DFT results

Ag2Ga2TeS3 (C2) was studied in r²SCAN, where its electronic permittivity equals 7.09, its ionic permittivity equals 3.00, its refractive index equals 2.66, its birefringence equals 0.098, its reflectance below the gap equals 0.206 and its electronic polarisability equals 30.1 Å³ per formula unit.